| Crystal | Symmetry | Functional | Result |
|---|---|---|---|
| VAsO3 | R-3 | r2SCAN+rVV10 | conventional cell volume (hexagonal axes) 392.1 Å³; number of formula units Z 6 |
| Mg₂Ge₂PSb₃ | C2 | DFT (PBEsol) | conventional cell volume 455.8 Å³; number of formula units Z 2 |
| SnInAgTi | Pmmm | vdW-DF-cx | conventional cell volume 76.75 Å³; number of atoms in the cell 4 |
| Sr₄GeSiB₄O₁₄ | P4̄ | DFT (r2SCAN) | conventional cell volume (24 atoms) 272.6 Å³ |
| SrTiNiAs2 | F222 | DFT (PBEsol) | conventional cell volume (60 atoms) 1183 Å³; volume per atom 19.72 Å³ |
| Ca₂SrBaSb₂O | I4mm | DFT (PBEsol) | conventional cell volume 395.2 Å³; number of formula units Z 2; volume per atom 28.23 Å³ |
| Na₂GeO₃ | Cmc2₁ | DFT (r2SCAN) | conventional cell volume 329.8 Å³; number of atoms in the cell 24; volume per atom 13.74 Å³ |
| V₃GaO₉ | C2/c | r2SCAN+U | conventional cell volume 780.0 Å³; number of formula units Z 4 |
| Ta2TiCo9 | P-3m1 | DFT (PBE) | conventional cell volume (12 atoms) 141.6 Å³ |
| Sc₈AsPBi₆ | Immm | SevenNet-l3i5 (machine-learned potential) | conventional cell volume (32 atoms) 818.8 Å³; volume per atom 25.59 Å³ |
| SnIn₅ | R32 | DFT (r2SCAN) | conventional cell volume (hexagonal axes) 479.0 Å³; number of formula units Z 3 |
| Nb₂TaHfC₂ | P3m1 | PET-OMAD-S (machine-learned potential) | conventional cell volume 85.53 Å³; number of atoms in the cell 6 |